With an estimate of Ce³⁺'s light (r2SCAN+U ΔSCF and a learned potential's force constants), we obtain for the strontium tin oxide Sr$_4$SnO$_6$ (space group R-3c, rhombohedral) an estimated Stokes shift of the Ce³⁺ emission of 0.34 eV and a predicted full width at half maximum of each of the two Ce³⁺ emission sub-bands at room temperature of 248 meV.